hexagonal Ca4LaSb4 (P6322) by r2SCAN+rVV10 => total spin moment 0.00 μB per formula unit
monoclinic BaFe2N4O14 (C2/c) by GGA-PBEsol (remark: another spin order may be lower) => total magnetic moment per formula unit 6.50 μB
K3CeSb2S8 (P21/c) by HSEsol (remark: another spin order may be lower) => total magnetic moment 1.00 μB/formula unit
cubic AlIn3P4 (P-43m) by B3LYP => net moment 0.00 μB/formula unit
cubic CoPt7 (Fm-3m) by WC => magnetic moment 3.68 μB per formula unit
triclinic CuFO3P (P-1) by HSE06+D3 => magnetic moment 0.00 μB/formula unit
tetragonal Co2Fe3Ir3 (P4mm) by r²SCAN => total spin moment per formula unit 16.50 μB
FeSb2 (Pnnm) by GGA-PBEsol => net moment 0.00 μB/formula unit
rhombohedral BeF6Si (R-3) by r2SCAN0 => total spin moment 0.00 μB/formula unit
Eu3Au (Pnma) by r²SCAN => total spin moment 22.77 μB/formula unit
cubic CoMnRuSi (F-43m) by GGA-PBE => total magnetic moment 4.00 μB/formula unit
rhombohedral Br3ClF2Rb2 (R3m) by r²SCAN => total spin moment 0.00 μB per formula unit
tetragonal N6ScSr2W2 (I4/mmm) by r²SCAN => magnetic moment 0.00 μB/formula unit
rhombohedral MnPdTe (R3m) by PBEsol+SOC => M_tot 0.00 μB per formula unit
monoclinic F4MgMn (C2/c) by WC (remark: other calculations of this phase find no net moment) => magnetic moment per formula unit 5.00 μB
Ti2Nb3N5 (P-6m2) by LDA (VWN) => net moment 0.00 μB/formula unit